First-principles data

| crystal | symmetry | case | functional | result |
|---|---|---|---|---|
| Ga₃Co₂Nb₃ | P6̄2m, #189 | - | PET-OMat-S (machine-learned potential) | softest optical mode frequency at q = 0 (negative if unstable) 114.8 cm^-1 |
| TiZr₃O | Pm3̄m, #221 | - | PBEsol | softest optical mode frequency at q = 0 (negative if unstable) 158.0 cm^-1 |
| ordered In₀.₄Al₀.₆As₀.₂Sb₀.₈ | R3m, #160 | - | HSE06 | softest optical mode frequency at q = 0 (negative if unstable) 30.82 cm^-1 |
| AgCuNi₁₂Zn₂ | Cmmm, #65 | - | SevenNet-0 (machine-learned potential) | softest optical mode frequency at q = 0 (negative if unstable) 84.84 cm^-1 |
| MoTiTe₄ | Pmmn, #59 | with the lattice vectors of ZrMoTe₄ | rVV10 | softest optical mode frequency at q = 0 (negative if unstable) 15.89 cm^-1 |
| Sc3C | R-3m | - | PBEsol | softest optical mode frequency at q = 0 (negative if unstable) 43.30 cm^-1; ρph(300 K) in the ab plane 74.12 μΩ cm; ρph(300 K) along c 83.81 μΩ cm; λ 0.374; electron mean free path λ (300 K) 3.203 nm |
| Ta₃HfCN₃ | Amm2, #38 | - | SevenNet-l3i5 (machine-learned potential) | softest optical mode frequency at q = 0 (negative if unstable) 86.15 cm^-1 |
| Zn₃S₂Se | Immm, #71 | - | HSE06 | softest optical mode frequency at q = 0 (negative if unstable) -65.75 cm^-1 |
| Be2Zn3S3Se2 | R3m | - | PET-OMat-S (machine-learned potential) | softest optical mode frequency at q = 0 (negative if unstable) 47.18 cm^-1; average lattice thermal conductivity at room temperature 13.63 W m⁻¹ K⁻¹; in-plane (⊥ c) lattice thermal conductivity at room temperature 15.67 W m⁻¹ K⁻¹; c-axis lattice thermal conductivity at room temperature 9.565 W m⁻¹ K⁻¹; average lattice thermal conductivity of the isotopically pure crystal at room temperature 14.58 W m⁻¹ K⁻¹ |
| Ga₂MnBaGe | P4/mmm, #123 | ε_biax = +1.2% in the (100) plane | PBEsol | softest optical mode frequency at q = 0 (negative if unstable) 98.01 cm^-1 |
| AgF2 | P21/c | - | HSE06 | softest optical mode frequency at q = 0 (negative if unstable) -385.4 cm^-1 |
| RuMo₃CN₃ | Pm, #6 | - | PBEsol | softest optical mode frequency at q = 0 (negative if unstable) 87.75 cm^-1 |